Simulation summary

Ca2Ga6SiGe (Amm2) by LDA -> cell volume (20 atoms) 385.4 Å³